1. SnSiGeC [Pmm2, #25]: GGA-PBE unit cell volume 74.08 Å³, number of formula units Z 1
2. Cd4SrGe2 [Cmmm, #65]: r²SCAN unit-cell volume 323.0 Å³, number of atoms in the cell 14
3. Hf36SnSi17C18 [P-6m2]: GGA-PBEsol unit-cell volume 1097 Å³, number of atoms in the cell 72
4. Cu4SrAs2 [R-3m, #166]: HSE12s cell volume V (hexagonal axes) 364.4 Å³, number of formula units Z 3
5. Zn3Ni4Ti [Im-3m, #229]: GGA-PBE unit cell volume 199.0 Å³, number of atoms in the cell 16
6. MgMnO2 [P4/mmm]: LDA (remark: not the ground state) volume of the unit cell (Z = 1) 37.04 Å³
7. Hf3TaC3N [Pm-3m]: r²SCAN unit cell volume (Z = 1) 94.88 Å³, volume per atom 11.86 Å³
8. PdNiMg4Ge2 [P-6m2, #187]: SG4 volume of the conventional unit cell (Z = 1) 135.1 Å³
9. CoGdSi [P4/nmm, #129]: SOGGA cell volume 101.5 Å³, number of atoms in the cell 6
10. SnTa [I4/mmm, #139]: GGA-PBEsol volume of the unit cell 176.4 Å³, number of atoms in the cell 8
11. ordered Al0.5In0.5N [P4/nmm, #129]: PET-MAD-S 1.6 (machine-learned potential) unit-cell volume (8 atoms) 85.11 Å³
12. Au2InSb [R-3m, #166]: GGA-PBEsol cell volume V (hexagonal axes) 267.0 Å³, number of formula units Z 3
13. Cu4Te2SI [I-42m, #121]: r²SCAN conventional cell volume (16 atoms) 371.0 Å³
14. Sn2Cu2AuPd [Imma, #74]: PET-OMat-S (machine-learned potential) cell volume 432.6 Å³, number of formula units Z 4, volume per atom 18.03 Å³
15. beta-tin Ge [I4_1/amd, #141]: GGA-PBEsol volume of the conventional unit cell 73.36 Å³, number of atoms in the cell 4
16. CrAs [I41md]: MS1 volume of the conventional unit cell 132.9 Å³, number of atoms in the cell 8